Simulation summary

r2SCAN, with independent particles gives hexagonal Ba₄Zn₃Ga₅ (space group P-6m2) a k_film(193 nm) of 1.80, a n_film(193 nm) of 0.90 and a thickness for OD 3 at 193 nm of 63 nm.